compound & space group & theory & linear specific heat coefficient γ_el (r2SCAN, incl. any SOC correction) [mJ/(mol K²)] & r2SCAN superconducting critical temperature from the anisotropic Eliashberg equations with any spin–orbit coupling (SOC) correction applied [K] & λ_ep & r2SCAN-based isotropic Migdal–Eliashberg critical temperature corrected for spin-orbit interaction where applicable [K] & λ_ep⟨(ħω)²⟩ in r²SCAN, including any correction for spin–orbit coupling [meV²] & logarithmic average phonon frequency ω_log [meV] \\
\hline
Al₂HfZn & P4/mmm, No. 123 & Eliashberg theory (on r2SCAN's linear response, with PBEsol's spin-orbit correction) & 2.61 & 0.0 & 0.19 & 0.0 & 130 & 21.6 \\